DFT results

| crystal | space group | method | result |
|---|---|---|---|
| Pb3Sn2S3Se2 | Cm | PBEsol | unit cell volume (20 atoms) 518.1 Å³ |
| PtNi₃Si₄ | Pm | AM05 | unit cell volume 100.2 Å³; number of atoms in the cell 8 |
| MnCo₃ | Pm3̄m | MEAM (force field) | unit cell volume 44.66 Å³; number of atoms in the cell 4 |
| RbLiSe | P6̄m2 | PBEsol | unit cell volume (3 atoms) 82.70 Å³ |
| hexagonal titanium diboride | - | SevenNet-l3i5 (machine-learned potential) | unit cell volume 25.75 Å³; number of atoms in the cell 3 |
| Ti₃CoPd₂Ge₃ | Amm2 | MACE-MPA-0 (machine-learned potential) | unit cell volume (Z = 2) 271.5 Å³; volume per atom 15.09 Å³ |
| LiPd2Sn | Fm-3m | PET-MAD-S 1.6 (machine-learned potential) | unit cell volume (Z = 4) 249.8 Å³ |
| BaSnSSe | Pmm2 | HSE06 | unit cell volume (Z = 1) 127.4 Å³ |
| Sr₂NiPd₃Ga₄ | P4̄m2 | r2SCAN | unit cell volume (10 atoms) 194.4 Å³ |
| TaWCo₆ | P6̄m2 | PBEsol | unit cell volume (Z = 1) 90.29 Å³; volume per atom 11.29 Å³ |
| SO₂ (sulfur(IV) oxide) | I4₁/amd | LDA | unit cell volume (12 atoms) 129.7 Å³ |
| MgHf3N | R-3m | r2SCAN | unit cell volume (hexagonal axes) 263.0 Å³; number of atoms in the cell 15 |
| LiB₂C₂ | Pbcn | r2SCAN | unit cell volume (Z = 4) 182.2 Å³ |
| Cd₄Se₃Te | R3m | Stillinger-Weber (force field) | unit cell volume (hexagonal axes) 700.1 Å³; number of formula units Z 3 |
| GaSb2O4Br | P4/mmm | LDA | unit cell volume 113.1 Å³; number of atoms in the cell 8; volume per atom 14.14 Å³ |
| MgZn2-type ZrRu₂ | - | r2SCAN | unit cell volume (Z = 4) 196.2 Å³ |